Calculated properties

1. non-crystalline Si0.3636N0.1818O0.4545, O-site C (C_O), mean over sites: HSE06 (remark: this method failed its lab check in oxides; a learned potential made the glass; HSE06 spreads holes too much in silica) effective correlation energy U (charge +1) 1.12 eV, effective correlation energy U (charge 0) 1.03 eV, effective correlation energy U (charge -1) 1.24 eV
2. non-crystalline La0.2Al0.2O0.6, Ag interstitial (Ag_i), mean over sites: HSE06 (remark: this method failed its lab check; a learned potential made the glass) effective correlation energy U (charge +1) 3.29 eV, effective correlation energy U (charge 0) -0.41 eV
3. non-crystalline Te0.3333O0.6667, Cu interstitial (Cu_i), mean over sites: HSE06 (remark: this method failed its lab check; a learned potential made the glass; only 1 of 6 sites gave a value) effective correlation energy U (charge +2) 0.91 eV
4. amorphous HfO2, interstitial Mg, mean over sites: HSE06 (remark: this method failed its lab check; a learned potential made the glass; only 2 of 6 sites gave a value) effective correlation energy U (charge +1) -0.11 eV